Compound; Symmetry; Case; Theory; Result
Na3La9O3(BO3)8; P-62m; (10-10) surface plane, terminated by half a layer of O, with 2 La beneath, from the bulk band edges; DFT (r2SCAN); surface ionization energy 6.13 eV
ScMoC2; P63/mmc; -; DFT (r2SCAN); "logarithmic mean energy of the phonons that couple in r2SCAN 21.8 meV; London penetration depth without defects in r2SCAN 87 nm; coherence length without defects in r2SCAN 1 nm; spread of the superconducting gap over the Fermi surface in r2SCAN 25 %; product of λ and the phonons' mean square energy in r2SCAN 3140 meV²; thermodynamic critical field at 0 K 1538 mT"
PbB2S4; I422; -; MACE-MPA-0 (machine-learned potential); bulk modulus 46 GPa
LaInBiSb; P21/m; (001) surface plane; r2SCAN+rVV10; surface energy 0.85 J/m²